First-principles data

compound  symmetry  functional  remark  net magnetic moment [μB/formula unit]
Na2CoO3  Ama2, orthorhombic  r2SCAN  -  0.00
NaSc5N5  P4/mmm, tetragonal  r2SCAN  the magnetic order is undecided  0.78
Au5S2Br  Imma, orthorhombic  r2SCAN+rVV10  -  0.00
Cu2CrAlO4  C2/m, monoclinic  PBEsol+SOC  -  0.00
YFeC  P4_2/mmc, tetragonal  PBEsol  the magnetic order is undecided  1.12
WNi3P4  P6_3/mmc, hexagonal  r2SCAN+rVV10  -  0.00
La2HfO4Te  P4/mmm, tetragonal  PBE  -  0.00
RbBa4Sb3O  I4/mcm, tetragonal  r2SCAN+rVV10  -  0.00
Ti3V13  Amm2  r2SCAN  -  2.9
MnRu2As  Fm-3m, cubic  LDA  other calculations of this phase find no net moment  3.89
Li4Ag3VO6  R3, rhombohedral  r2SCAN  -  0.00
FeV2TeS5  Cm, monoclinic  rVV10  another spin order may be lower  1.98
MnTiTe2  Pmmn  r2SCAN+rVV10  -  0.00
FeCr2O4  Fd-3m  r2SCAN+U  -  2.00
AcP  Fm-3m, cubic  r2SCAN  -  0.00
HgCd3Se4  P-43m, cubic  HSE06  -  0.00
Cu2CrNiO4  P2/c  PBE+U  another spin order may be lower  4.0
V3SiB4  R-3m  r2SCAN  -  2.12
SnBi  P6_3/mmc, hexagonal  r2SCAN+rVV10  -  0.00
Ta3CoB4  P-6m2  r2SCAN  -  0.00
ScTi3Cu2  P4mm, tetragonal  r2SCAN  -  0.00
Rb2BaNb2O7  C2/m  r2SCAN  -  0.00
Sc2MgO  R-3m, rhombohedral  r2SCAN  -  0.00
CoHf6N4  Cmcm, orthorhombic  r2SCAN  -  0.00
Be3AlN3  P63/mmc  r2SCAN  -  0.00
Pb2MnWO6  R-3m, rhombohedral  PBE+U  -  0.00
CuTiS2  Pm  r2SCAN+rVV10  -  1.0
CsCO2F  Cm, monoclinic  PBE0  -  0.00
NbPt  Pmma  PBEsol  -  0.00
AlAsO3  P-31c, trigonal  r2SCAN+D4  -  0.00
VO2  Fd-3m, cubic  revTPSS  -  0.85
SrCrMn2F8  Cmmm  HISS  not the ground state  14.00